DFT results

formula, space group, system, functional, remark, result
Bi2Se2S, Pnma, point defect Br_Se, the study of a defect in HSE06 (with r²SCAN+rVV10's lattice and size correction), -, "HSE06 defect acceptor level above the VBM 1.45 eV; min(ET − EV, EC − ET) for the deepest defect level in HSE06 0.13 eV; EC − ED for Br (HSE06) 0.13 eV"
HoMo2SbO9, C2/c, point defect F_O, the study of a defect in HSE06 (on r²SCAN's structures), 4f levels left out, "HSE06 defect acceptor level above the VBM 3.93 eV; min(ET − EV, EC − ET) for the deepest defect level in HSE06 1.64 eV; EC − ED of the dopant (HSE06) 1.64 eV"